DFT results

YAlWS6 (P312) by PET-MAD-S 1.6 (machine-learned potential) -> lowest optical phonon at the zone centre (negative if imaginary) -62.32 cm⁻¹
YZrAl4 (F-43m) by DFT-LDA -> lowest optical phonon at the zone centre (negative if imaginary) 161.4 cm⁻¹